DFT results

Ga4SnBi2Se [I-42m, No. 121] was studied in vdW-DF-cx, where its computed band gap equals 0.00 eV. Ca2Zn2Sb3 [C2/m, No. 12] was studied in HSE06 hybrid DFT, where its computed band gap equals 0.49 eV. Within HSE06 hybrid DFT, Ga2AlAs3 [Cc, No. 9] is found to have a computed band gap of 1.72 eV. KThCl5 [C2/c] was studied in r2SCAN+rVV10, where its computed band gap equals 4.85 eV.